Computed values

compound & symmetry & case & method & remark & result \\
\hline
ordered Mg0.25Cd0.75Se & P-43m, cubic & - & self-consistent phonons (a learned potential corrected by r²SCAN+rVV10, on DFT's structure as the potential relaxed it when warm) & - & F_vib(300 K, SCPH, r2SCAN-corrected MLIP) -44.2 meV per atom; V(300 K) from SCPH with an ML potential corrected to r²SCAN 27.91 A^3/atom; anharmonicity measure σ at 300 K from SCPH with an r2SCAN+rVV10-corrected potential 0.266 \\
C13H13ClN2O2 & P2_1, monoclinic & - & r²SCAN+rVV10 & - & N 2p orbital occupancy per atom 3.9; centre of gravity of the occupied N 2p states with respect to the top of the valence band -5.80 eV; Cl 3p orbital occupancy per atom 5.1; centre of gravity of the occupied Cl 3p states with respect to the top of the valence band -3.23 eV \\
PtPdZrSiGe & C222, orthorhombic & superlattice period 1 + 1 & DFT (LDA) & - & average volume per atom 15.9 A^3/atom \\
ZnAgSc2 & Pmma, orthorhombic & - & DFT-r2SCAN & metallic, and in good metals electrons carry most of the heat & Pugh's ratio B/G 2.14; speed of sound (longitudinal) 4.92 km/s; transverse sound velocity 2.64 km/s; average elastic wave velocity vm 2.95 km/s; Debye temperature 328 K; minimum lattice thermal conductivity κ_min 0.79 W/m·K \\
farringtonite-type Co3P2O8 & - & - & r²SCAN+U+rVV10 & - & magnetic moment per atom 0.00 Bohr magnetons per atom \\
Rb4HgP2S8 & P-1 & - & r²SCAN+rVV10 & - & centre of gravity of the occupied S 3p states with respect to the top of the valence band -1.94 eV \\
CaF & P4/nmm, tetragonal & - & r²SCAN+rVV10 & - & average Bader charge of F -0.89 e \\
Ba3Y2WO9 & P-3m1 & - & DFT-r2SCAN & - & B0 132 GPa \\
BiBa2S3 & Immm, orthorhombic & - & r²SCAN+rVV10 & - & mean energy of the filled sulfur 3p states measured from the Fermi level -2.41 eV \\
film of Sc2O2S(0001) [P6_3/mmc] on Al2O3(0001) [R-3c] & - & - & r²SCAN+rVV10 & - & work of separation W_sep 1.40 J/m²; shortest interfacial contact distance 1.81 Å; interface dipole potential step ΔV -0.786 eV \\
PtCuS4 & C2/c, monoclinic & - & r²SCAN+rVV10 & - & exfoliation energy 14.1 meV/Å^2; E_exf 70 meV per atom; exfoliation energy without layer relaxation 17.2 meV/Å^2; exfoliation energy E_exf referenced to a more stable stacking sequence 20.4 meV/Å^2; N(EF) of the monolayer 0.46 per eV per atom \\
AlInHgSe4 & I-4, tetragonal & - & r²SCAN+rVV10 & - & E_f -0.69 eV atom⁻¹ \\
BaAg2In5 & Immm & - & DFT-r2SCAN & - & B0 50 GPa \\
ZnAuSr2N & P2_1/m, monoclinic & - & DFT-r2SCAN & - & interband contribution to ε2 at 3 eV 5.6; interband contribution to ε2 at 5 eV 5.1 \\
NiZnCaF6 & P4_2nm, tetragonal & - & r²SCAN+U and HSE06 & - & strongest IR peak position 402 1/cm; maximum IR mode intensity 745 km/mol; sum of infrared (IR) band intensities 2176 km/mol; highest polar longitudinal optical phonon frequency 528 1/cm \\
amorphous SiO2/largely crystalline HfO2 with an oxide layer of 75% Al and 25% Po & - & - & r²SCAN with HSE06's opening & a learned potential made the glass & calculated slab band gap 3.987 eV \\